Computed values

Ir2RhMg [Imma] | r2SCAN meta-GGA | energy of formation -0.23 eV/atom
GeSe2 [R-3m] | r2SCAN+rVV10 (remark: doubtful: it relaxed to a cell whose proportions differ from the given one's by over 8%) | lowest optical phonon at the zone centre (negative if imaginary) 99.13 cm⁻¹
ZnScO [P3] | r2SCAN meta-GGA | density 5.02 g/cm³ | energy above competing phases 83 meV/atom | cohesive energy 5.00 eV/atom | states at Fermi level 0.29 per eV per atom
V2OF4 [C2/c] | r2SCAN+U | mean Bader basin volume (V) 8.3 Å³ | mean Bader basin volume (O) 14.6 Å³ | mean Bader basin volume (F) 12.7 Å³